## MgGeSbAs (I212121), 3 + 3 superlattice
HSE06 results
average distance from Sb to its 4 nearest neighbors: 2.704 angstrom